MnPtNi4 (Cmmm, no. 65) by PBEsol -> longitudinal speed of sound in a polycrystal 5.561 km/s, transverse speed of sound in a polycrystal 3.010 km/s, elastic Debye temperature 442.3 K
TaMnCoAl (F-43m) by PET-OMat-S+D3(BJ) (machine-learned potential) -> longitudinal speed of sound in a polycrystal 6.191 km/s, transverse speed of sound in a polycrystal 3.596 km/s, elastic Debye temperature 509.2 K
TiCo5 (F-43m, no. 216) by SevenNet-l3i5 (machine-learned potential) -> longitudinal speed of sound in a polycrystal 6.134 km/s, transverse speed of sound in a polycrystal 3.102 km/s, elastic Debye temperature 450.6 K
Ba2ZrMnO6 (Fm-3m, no. 225) by PET-OMat-S (machine-learned potential) (remark: not the ground state) -> longitudinal speed of sound in a polycrystal 6.620 km/s, transverse speed of sound in a polycrystal 3.931 km/s, elastic Debye temperature 542.5 K
face-centered cubic Al by LDA (remark: doubtful) -> longitudinal speed of sound in a polycrystal 6.593 km/s, transverse speed of sound in a polycrystal 3.248 km/s, elastic Debye temperature 432.2 K; vs experiment: longitudinal speed of sound 6320 m/s (acoustic wave velocities), transverse speed of sound 3.1 km/s (273 K), Debye temperature 375 K
NaCaTlGe (F-43m, no. 216) by PBEsol -> longitudinal speed of sound in a polycrystal 3.399 km/s, transverse speed of sound in a polycrystal 1.992 km/s, elastic Debye temperature 226.5 K
Hf2ZrTiPd4Ge8 (I4mm) by PBEsol -> longitudinal speed of sound in a polycrystal 4.880 km/s, transverse speed of sound in a polycrystal 2.703 km/s, elastic Debye temperature 352.9 K
NbWMn2 (Fm-3m) by MACE-MPA-0 (machine-learned potential) -> longitudinal speed of sound in a polycrystal 5.749 km/s, transverse speed of sound in a polycrystal 2.751 km/s, elastic Debye temperature 382.1 K